| Crystal | Symmetry | Theory | Density of states at the Fermi level with spin-orbit coupling [per eV per atom] |
|---|---|---|---|
| orthorhombic ordered Zr₀.₇₅Ti₀.₂₅Bi | Pmmn | r²SCAN+rVV10 | 0.58 |